DFT results

r2SCAN gives Sc5Ge3 (scandium germanide) in P6_3/mcm a volume of the unit cell of 322.6 Å³ and a number of formula units Z of 2.
MS1 gives SrIn in Pm-3m a volume of the unit cell (2 atoms) of 67.96 Å³.
PET-OMat-S (machine-learned potential) gives TaNbAu8Ag2 intermetallic in P4/mmm a volume of the unit cell of 214.1 Å³ and a number of formula units Z of 1.
rev-vdW-DF2 gives Hf4S3SeTe4 in P3m1 a volume of the unit cell of 319.9 Å³, a number of formula units Z of 1 and a volume per atom of 26.66 Å³.
CAM-B3LYP gives AgHg2GaSe4 (silver mercury gallium selenide) in I-42m a volume of the unit cell (16 atoms) of 439.6 Å³.
MS1 predicts that Zn2OSe in P4/nmm has a volume of the unit cell (8 atoms) of 120.9 Å³.
PBEsol gives IrCu2 intermetallic in Immm a volume of the unit cell of 74.71 Å³, a number of atoms in the cell of 6 and a volume per atom of 12.45 Å³.
r2SCAN predicts that YAg2ScS4 in P2/m has a volume of the unit cell of 164.1 Å³ and a number of atoms in the cell of 8.
HSE06 predicts that Sc7HfV7O28(CO4) in Fmm2 has a volume of the unit cell of 2183 Å³ and a number of formula units Z of 4.
r2SCAN predicts that TiTcCoGe (titanium technetium cobalt germanide) in F-43m has a volume of the unit cell (Z = 4) of 209.9 Å³.
r2SCAN gives WC-type TcC a volume of the unit cell of 19.54 Å³ and a number of formula units Z of 1.
PBEsol predicts that La4Ni8AgPtSb6 in I-42m has a volume of the unit cell (Z = 2) of 761.8 Å³.
r2SCAN gives Hf3Cr2Ga6 intermetallic in Pmmn a volume of the unit cell (Z = 2) of 366.5 Å³.
PBEsol predicts that TiAu4 intermetallic in I4/m has a volume of the unit cell of 165.2 Å³ and a number of formula units Z of 2.
r2SCAN predicts that GdScBi intermetallic in I4/mmm has a volume of the unit cell (12 atoms) of 333.8 Å³.
LDA+SOC gives NaCl-type MgSe a volume of the unit cell (8 atoms) of 157.3 Å³ and a volume per atom of 19.66 Å³.